Calculated properties

MgH4C4O6 [C2/c] was studied in r2SCAN meta-GGA, where its Pugh's ratio B/G equals 2.07, its speed of sound (longitudinal) equals 6.01 km s⁻¹, its S-wave velocity VS equals 3.26 km s⁻¹, its mean acoustic wave velocity equals 3.63 km s⁻¹, its θ_Debye equals 511 K and its lower limit of lattice thermal conductivity equals 1.6 W m⁻¹ K⁻¹.

Within r2SCAN meta-GGA, CoGa₈Sc₂ [P4/mmm, #123] is found to have a main component Vzz of the EFG tensor at Sc of -0.26 ×10²¹ V/m², a quadrupole asymmetry parameter for scandium of 0.00, a magnitude of e²qQ/h at the Sc site of 1.40 MHz, a highest-frequency Sc NQR line of 0.299 MHz, a main component Vzz of the EFG tensor at Co of 0.54 ×10²¹ V/m² and a quadrupole asymmetry parameter for cobalt of 0.00.